First-principles data

TaNbC in P3m1 / PBEsol / volume of the unit cell (3 atoms): 41.15 Å³
Pd₆B in C2/c / r²SCAN / unit cell volume (28 atoms): 392.6 Å³
V₁₂As₇ in P6̄ / r²SCAN / cell volume V: 273.8 Å³ / number of atoms in the cell: 19
Ga₂InP₃ in P3m1 / PET-OMAD-S (machine-learned potential) / unit-cell volume (Z = 1): 131.1 Å³ / volume per atom: 21.85 Å³
CaPbF₄ in I4₁/amd / r2SCAN+rVV10 / unit cell volume (24 atoms): 362.6 Å³ / volume per atom: 15.11 Å³
B19 VPt in Pmma / PET-OMat-S (machine-learned potential) / unit cell volume: 57.07 Å³ / number of formula units Z: 2
Ca₄SiSBr₂ in Imma / r2SCAN+rVV10 / cell volume V: 868.8 Å³ / number of atoms in the cell: 32
NiIn3 in Pm-3m / PBEsol / volume of the conventional unit cell: 78.26 Å³ / number of formula units Z: 1
Ba2SrCdS4 in Cmmm / PET-OMat-S (machine-learned potential) / unit cell volume (Z = 2): 478.9 Å³
Zr₆VTe₂ in P6̄2m / SevenNet-0 (machine-learned potential) / unit-cell volume (Z = 1): 202.2 Å³ / volume per atom: 22.47 Å³
YBiO₂S in P3m1 / PBEsol / unit cell volume: 85.56 Å³ / number of atoms in the cell: 5
OsRuSb₄ in P2/m / PET-MAD-S 1.6 (machine-learned potential) / volume of the conventional unit cell (Z = 1): 130.2 Å³